Simulation summary

CuMgTeSe3O10 [P1] | r2SCAN+U+rVV10 | volume of the unit cell: 215.0 Å³ | number of atoms in the cell: 16 | volume per atom: 13.44 Å³
FHLi [Fmmm] | r2SCAN+rVV10 | volume of the unit cell: 199.7 Å³ | number of atoms in the cell: 24
Cu2GeHgSe3Te [Cm] | PBEsol | volume of the unit cell: 383.9 Å³ | number of formula units Z: 2
Cs2Ge3I8 [C2/m] | r2SCAN+rVV10 | volume of the unit cell (26 atoms): 1166 Å³
ScZr4Ru [C2/m] | r2SCAN | volume of the unit cell: 254.2 Å³ | number of formula units Z: 2
Cl3CsIIn2Tl [Cm] | PBEsol | volume of the unit cell: 1100 Å³ | number of formula units Z: 4
KScSn2O6 [P4/mmm] | PBE | volume of the unit cell: 132.4 Å³ | number of atoms in the cell: 10 | volume per atom: 13.24 Å³
LuNbOs2 [P4/mmm] | r2SCAN | volume of the unit cell: 68.68 Å³ | number of formula units Z: 1 | volume per atom: 17.17 Å³
BeRh2Ti [Fm-3m] | r2SCAN | volume of the unit cell: 203.4 Å³ | number of formula units Z: 4
BiBrCa4Te2 [I4/mmm] | r2SCAN+D4+SOC | volume of the unit cell: 508.8 Å³ | number of atoms in the cell: 16
C2H6AlCl3Te [Pbcm] | r2SCAN+rVV10 | volume of the unit cell: 829.9 Å³ | number of formula units Z: 4
β-NOTa [P21/c] | PBEsol | volume of the unit cell: 126.2 Å³ | number of formula units Z: 4 | volume per atom: 10.52 Å³